First-principles data

RbNa2H3 [Immm]; r2SCAN+D4; static dielectric constant ε0 8
Ga3AlP2As2 [Pmm2], pressure: 1.5 GPa; r2SCAN+D3(BJ); static dielectric constant ε0 11
Sr2YAlS5 [Cmc21]; r2SCAN; static dielectric constant ε0 12
LaSe2 [P21/c]; r2SCAN and r2SCAN+rVV10; static dielectric constant ε0 27
C5H9ErN2O8 [C2221]; r2SCAN and r2SCAN+rVV10; static dielectric constant ε0 6
La3(BO3)S3 [P-1]; r2SCAN; static dielectric constant ε0 16
CsH3PO3F [P21/c]; r2SCAN and r2SCAN+rVV10; static dielectric constant ε0 5
orthorhombic AgCNS [Pnnm], under biaxial strain of -1% in the (001) plane; PBEsol; static dielectric constant ε0 7
Na4Cd2Si3O10 [C2/c]; r2SCAN; static dielectric constant ε0 6
Zn2Ti3O8 [C2/m]; r2SCAN; static dielectric constant ε0 61
AgRhS2 [R-3m]; r2SCAN; static dielectric constant ε0 12